Calculated properties

According to r2SCAN+rVV10, TlTeSe2 (P-1) (remark: the crystal is unstable) has an energy to give off solid Se of -0.30 eV per Se atom.